HfZrPd4Ga2 [P-6m2] by r²SCAN → nearest neighbours (Pd–Ga) 2.58 Å, nearest neighbours (Hf–Pd) 2.83 Å, nearest neighbours (Zr–Pd) 2.84 Å
PdGaSn [F-43m] by r²SCAN → nearest neighbours (Pd–Ga) 2.69 Å, nearest neighbours (Pd–Sn) 2.69 Å
La₃Ga₂Si₂ [C2/m, #12] by r²SCAN → nearest neighbours (Ga–Si) 2.49 Å, nearest neighbours (La–Ga) 3.10 Å
Ba₈PtAu₃ [C222, #21] by r²SCAN → nearest neighbours (Ba–Pt) 3.13 Å, nearest neighbours (Ba–Au) 3.26 Å
BaScB₁₂ [Fm3̄m, #225] by r²SCAN → nearest neighbours (B–B) 1.68 Å, nearest neighbours (Ba–B) 3.06 Å, nearest neighbours (Sc–B) 3.06 Å
Rb4KCu3F12 [I4/mmm] by r²SCAN → nearest neighbours (Cu–F) 1.82 Å, nearest neighbours (K–F) 2.36 Å, nearest neighbours (Rb–F) 2.99 Å
In₂CrBr₄ [I4/mmm, #139] by r²SCAN+U+rVV10 → nearest neighbours (Cr–Br) 2.59 Å, nearest neighbours (In–Br) 3.18 Å
Ag₃Zn₂Ga₃ [P1̄, #2] by r²SCAN → nearest neighbours (Ag–Zn) 2.69 Å, nearest neighbours (Zn–Ga) 2.69 Å, nearest neighbours (Ag–Ga) 2.71 Å
cobalt(II) selenide [P3̄m1, #164] by r²SCAN+rVV10 → nearest neighbours (Co–Se) 2.37 Å
Mg₂HfPd₃ [Cmmm, #65] by r²SCAN → nearest neighbours (Hf–Pd) 2.74 Å, nearest neighbours (Mg–Pd) 2.80 Å
Sc12Cr5C15 [P-62m] by r²SCAN → nearest neighbours (C–C) 1.33 Å, nearest neighbours (Cr–C) 1.79 Å, nearest neighbours (Sc–C) 2.19 Å
MgMoRh₂ [P4/mmm, #123] by r²SCAN → nearest neighbours (Mo–Rh) 2.68 Å, nearest neighbours (Mg–Rh) 2.72 Å